Simulation summary

- GaAl5N6 [P31m, #157]: PBEsol cell volume 127.4 Å³, number of formula units Z 1
- rutile lead dioxide: LDA cell volume (Z = 2) 84.53 Å³, volume per atom 14.09 Å³
- V3CrFe10 [Amm2, #38]: MACE-MPA-0 (machine-learned potential) cell volume 337.7 Å³, number of formula units Z 2
- Cs4SCl2 [I41/amd]: r2SCAN+rVV10 cell volume (Z = 4) 1199 Å³
- monoclinic thulium oxide: PBEsol cell volume 382.2 Å³, number of formula units Z 6
- Ru2Pt [P-6m2, #187]: vdW-DF3-opt1 cell volume 84.52 Å³, number of formula units Z 2, volume per atom 14.09 Å³
- VPd3 [Pm-3m, #221]: r²SCAN cell volume (4 atoms) 58.27 Å³, volume per atom 14.57 Å³
- Zr3Co3CuSnBi2 [Imm2, #44]: r2SCAN+rVV10 cell volume 358.6 Å³, number of formula units Z 2, volume per atom 17.93 Å³
- AgSbSeTe [P3m1, #156]: MACE-MPA-0 (machine-learned potential) cell volume 108.5 Å³, number of formula units Z 1
- Al5C3N [P6_3mc, #186]: PET-MAD-S 1.6 (machine-learned potential) cell volume 203.7 Å³, number of atoms in the cell 18
- TaAg2 [Immm, #71]: PBEsol cell volume (Z = 2) 100.0 Å³
- Ti4NbWAl6 [C2/m]: r²SCAN cell volume (Z = 2) 381.6 Å³, volume per atom 15.90 Å³
- ordered Hg0.5Zn0.5Te [P-4m2, #115]: Stillinger-Weber (force field) cell volume 123.7 Å³, number of atoms in the cell 4
- Rh5Ir [P4/mmm, #123]: r²SCAN cell volume 82.80 Å³, number of formula units Z 1, volume per atom 13.80 Å³
- Ca6GaAl [I4/mmm]: PBEsol cell volume 515.5 Å³, number of formula units Z 2, volume per atom 32.22 Å³
- AlMoCo4 [F-43m, #216]: PBEsol cell volume 274.3 Å³, number of formula units Z 4, volume per atom 11.43 Å³
- NbW3S8 [Pm, #6]: r2SCAN+D3(BJ) cell volume (12 atoms) 217.7 Å³
- HfNi2Si2 [I4/mmm]: r2SCAN-L cell volume 134.1 Å³, number of atoms in the cell 10
- Si3GePd2 [F222, #22]: r²SCAN cell volume 369.5 Å³, number of formula units Z 4
- CuPd4In [Cmmm, #65]: PET-OMat-S (machine-learned potential) cell volume 186.5 Å³, number of formula units Z 2
- ordered SnS0.25Se0.25Te0.5 [R-3m, #166]: PET-MAD-S 1.6 (machine-learned potential) cell volume (hexagonal axes) 700.1 Å³, number of atoms in the cell 24
- Sr2LaTaO6 [C2/m, #12]: HSE06 cell volume 302.9 Å³, number of atoms in the cell 20
- Pb4Sn4S4TeSe3 [Cm]: r²SCAN (remark: doubtful: the cells may differ in a second way, such as a distortion that only some of them made, so their differences needn't come from the stated change) cell volume 899.7 Å³, number of formula units Z 2, volume per atom 28.12 Å³
- MgCd2Zn3O6 [P3m1, #156]: r²SCAN cell volume 157.9 Å³, number of atoms in the cell 12, volume per atom 13.15 Å³
- Fe2Si7GeAs3P5 [P1, #1]: r²SCAN cell volume 302.2 Å³, number of formula units Z 1
- LiHf2N3 [P-3m1, #164]: PET-OMAD-S+D3(BJ) (machine-learned potential) cell volume 65.49 Å³, number of formula units Z 1, volume per atom 10.92 Å³
- Hg2STe [P3m1]: PBEsol cell volume 238.0 Å³, number of atoms in the cell 8
- InGaTe2 [P6_3mc, #186]: PBE+D3(BJ) cell volume 258.8 Å³, number of formula units Z 2
- Ga5Al2P2As5 [R3m, #160]: GFN1-xTB (tight binding) cell volume (hexagonal axes, 42 atoms) 960.6 Å³
- Ti2Pt [I4/mmm, #139]: HSE06 cell volume 94.47 Å³, number of atoms in the cell 6
- Hf4S5 [Pm]: r2SCAN+rVV10 cell volume (Z = 2) 331.0 Å³, volume per atom 18.39 Å³
- Y4Ga2O [I4/mmm, #139]: r²SCAN cell volume (Z = 2) 323.0 Å³, volume per atom 23.07 Å³